formula; space group; functional; result
orthorhombic rubidium tantalum niobium oxide Rb2TaNbO6; #25; DFT (PBEsol); "volume of the conventional unit cell 132.7 Å³; number of formula units Z 1"
CuInSe2; P-4m2; DFT-LDA; unit cell volume (Z = 1) 94.60 Å³
tetragonal Zn4S3Se; #115; MACE-MPA-0 (machine-learned potential); "cell volume 168.4 Å³; number of formula units Z 1"
rhombohedral magnesium tin oxide MgSnO2; #160; DFT (PBE); volume of the conventional unit cell (hexagonal axes, Z = 6) 364.9 Å³
HfNi2Si2; I4/mmm; DFT (PBEsol); "unit cell volume (Z = 2) 132.3 Å³; volume per atom 13.23 Å³"
HfN; P63/mmc; DFT (PBE); "unit cell volume 46.99 Å³; number of atoms in the cell 4"
AgRh(CO3)2; P63/m; r²SCAN+D4; volume of the conventional unit cell (20 atoms) 216.8 Å³
rhombohedral hafnium selenide HfSe2; #166; optB86b-vdW; "unit cell volume (hexagonal axes) 230.8 Å³; number of atoms in the cell 9"
tetragonal LaCuOS; #129; r²SCANh; "volume of the conventional unit cell 135.2 Å³; number of formula units Z 2"
Hf2V2C3; C2/m; SevenNet-l3i5 (machine-learned potential); "volume of the conventional unit cell 169.9 Å³; number of atoms in the cell 14"
rhombohedral RbICl6; #166; DFT-LDA; "conventional cell volume (hexagonal axes) 640.2 Å³; number of atoms in the cell 24"
tetragonal calcium fluoride CaF2; #136; DFT (r2SCAN); "unit-cell volume (6 atoms) 95.01 Å³; volume per atom 15.84 Å³"
tetragonal Sr2SeTe; #129; SevenNet-0 (machine-learned potential); "cell volume 310.6 Å³; number of formula units Z 2"
hexagonal barium silicide BaSi2; #191; DFT (r2SCAN); "unit cell volume (3 atoms) 75.54 Å³; volume per atom 25.18 Å³"
cubic K10SrSn12 intermetallic; #217; DFT (r2SCAN); "conventional cell volume 1773 Å³; number of atoms in the cell 46; volume per atom 38.54 Å³"
monoclinic ZnAlSiN3; #4; MS-B86bl; "volume of the unit cell 126.6 Å³; number of formula units Z 2"
chalcopyrite AgGaSe2; #122; SevenNet-l3i5+D3(BJ) (machine-learned potential); volume of the conventional unit cell (Z = 4) 396.2 Å³
tetragonal Ca2H2Te; #139; DFT (r2SCAN); "cell volume 189.5 Å³; number of formula units Z 2; volume per atom 18.95 Å³"
9R-BaRuO3; #166; DFT (r2SCAN); conventional cell volume (hexagonal axes, Z = 9) 621.5 Å³
rhombohedral MgFe7Sc15InS32; #160; DFT (r2SCAN); "cell volume (hexagonal axes) 3499 Å³; number of atoms in the cell 168"
BaZrO3; R-3c; MACE-MPA-0+D3(BJ) (machine-learned potential); "cell volume (hexagonal axes) 454.6 Å³; number of formula units Z 6"
TiRh3; Pm-3m; vdW-DF3-opt2; "unit cell volume 55.80 Å³; number of atoms in the cell 4"
tetragonal DyMgSn intermetallic; #139; DFT (r2SCAN); unit-cell volume (Z = 4) 304.3 Å³
trigonal ordered Si0.5Ge0.5; #156; Tersoff (force field); "unit cell volume 170.2 Å³; number of atoms in the cell 8"